Crystal	Space group	System	Functional	E_vac − E_VBM [eV]
CaBiCuSe₃	P2₁/m	(001)-oriented surface, Se-terminated, with BiSe beneath, from the bulk band edges	HSE06	5.4